Simulation summary

| Crystal | Symmetry | Theory | Calculated largest energy gap near the Fermi level [eV] | Calculated electronic gap between occupied and empty levels [eV] |
|---|---|---|---|---|
| GaAl7P4As4 | P1 | hybrid DFT (HSE06) | 2.047 | 2.047 |